First-principles data

r²SCAN with HSE06 band edges predicts that Mg on Al's site in Al4C2SeS (space group I-4) has a full width at half maximum of the emission band at 300 K for electron capture at charge 0 of 0.34 eV.